Calculated properties

compound  space group  system  theory  workfunction [eV]
InSn3Sb  C2/m  (111) surface  r²SCAN+rVV10  4.5